Computed values

r2SCAN+rVV10 with HSE06 band edges run on cubic GaAs(110) with a CsCl-type SmRh(110) overlayer (remark: this method failed a lab check: a barrier's change between two metals on one substrate; 4f levels left out) finished: barrier height Φ_Bn = 0.557 eV, barrier height Φ_Bp = 0.749 eV
r2SCAN+rVV10 with HSE06 band edges run on trigonal Te(10-10) with a hexagonal TaB2(10-11) overlayer (remark: this method failed a lab check: a barrier's change between two metals on one substrate) finished: barrier height Φ_Bn = 0.02 eV, barrier height Φ_Bp = 0.39 eV